DFT results

Crystal, Space group, System, Method, Mean isomer shift against Ir metal [mm/s]
Ti4Ir5Zn, P4/mmm, 193Ir Mössbauer spectrum, r2SCAN, 0.93
TaIr4Al5, P4/mmm, Mössbauer signal from 193Ir nuclei, r2SCAN, -0.35
Sc2Ir3PtSi4, P-4m2, Mössbauer signal from 193Ir nuclei, r2SCAN, 0.90
WMnIr6, P4/mmm, Mössbauer signal from 193Ir nuclei, r2SCAN, 0.43
Ti2CoIr2AuAl2, P-4m2, Mössbauer signal from 193Ir nuclei, r2SCAN, 1.02
Ir3PtGe4, Pm, 193Ir Mössbauer spectrum, r2SCAN, -0.77